compound & symmetry & method & U spin moment magnitude (with SOC) [Bohr magnetons] & net μ_spin (SOC) [μB per formula unit] \\
\hline
rhombohedral Ac3 Na3 S8 U1 & R-3m, #166 & r2SCAN+rVV10 & 1.78 & 1.89 \\